DFT results

formula; symmetry; theory; remark; net magnetic moment [μB per formula unit]
HfTi2TaN4; I4/mmm; r2SCAN; -; 0.00
tetragonal Fe6H; P-4m2; r2SCAN; -; 15.54
NiV2O6; Amm2; HSE06; other calculations of this phase find no net moment; 2.00
trigonal CaSn2P2; P-3m1; r2SCAN; -; 0.00
trigonal NaIrS2; P-3m1; r2SCAN; -; 0.00
Ba2NiNbO6; P63mc; r²SCAN+U; -; 1.0
tetragonal Be3P2; I4_1/acd; r²SCAN+rVV10; -; 0.00
cubic HfNbBe4; F-43m; r2SCAN; -; 2.22
trigonal Lu2WRu3; P-3m1; PBE; -; 0.00
K2Th2Se5; Cmc21; r2SCAN; -; 0.00
triclinic SrY2Si3O10; P-1; r²SCAN+rVV10; -; 0.00
tetragonal Pd2Co3Pt2Ni; I-4m2; PBEsol; another spin order may be lower; 7.80
tetragonal Cs2CaCl4; I4/mmm; r²SCAN0; -; 0.00
Sr2Sb2O7 weberite; -; r2SCAN; -; 0.00
monoclinic Li3BiZn2O6; C2/m; r²SCAN+rVV10; -; 0.00
orthorhombic BaIrIn4; Cmcm; r2SCAN; -; 0.00